TiPdAu (space group I4mm) by PBEsol → unit-cell volume 94.27 Å³, number of formula units Z 2
BaHg2P2 (space group P-3m1) by r²SCAN → unit-cell volume (5 atoms) 129.7 Å³
InSb2S4Cl (space group C2/m) by vdW-DF-cx → unit-cell volume 762.2 Å³, number of formula units Z 4
Zn₃HgSTe₃ (space group R3m) by OFR2 → unit-cell volume (hexagonal axes, 24 atoms) 651.7 Å³, volume per atom 27.15 Å³
Y-Ga compound Y₅Ga₃ (space group P6₃/mcm) by r²SCAN → unit-cell volume (Z = 2) 424.5 Å³
GeSiCSn (space group P3m1) by PBEsol → unit-cell volume (Z = 1) 73.38 Å³
Mn6Co3Sn7 (space group R-3m) by r²SCAN → unit-cell volume (hexagonal axes, 48 atoms) 863.0 Å³
barium yttrium gold oxide Ba₂YAuO₆ (space group Fm3̄m) by LDA → unit-cell volume (40 atoms) 564.2 Å³
hafnium zirconium oxide HfZrO₄ (space group Pmmn) by PBE → unit-cell volume (12 atoms) 136.5 Å³
Si₄CSn₂Ge (space group P1) by r²SCAN → unit-cell volume 321.2 Å³, number of formula units Z 2
cesium calcium cadmium telluride Cs₂CaCd₂Te₄ (space group C2/m) by PBEsol → unit-cell volume 659.7 Å³, number of formula units Z 2
hcp Y by SCAN → unit-cell volume 66.48 Å³, number of atoms in the cell 2
Ni2CuGa (space group P4/mmm) by r²SCAN → unit-cell volume (4 atoms) 45.34 Å³
Ba-Au compound Ba₂Au (space group P3̄m1) by r2SCAN+rVV10 → unit-cell volume 146.6 Å³, number of atoms in the cell 3, volume per atom 48.87 Å³
lithium magnesium oxide Li₄Mg₃O (space group P3̄m1) by r²SCAN → unit-cell volume 128.1 Å³, number of formula units Z 1
Y-Sc-Pt-Pd compound Y₂ScPt₆Pd₃ (space group C2/m) by r²SCAN → unit-cell volume (Z = 2) 401.0 Å³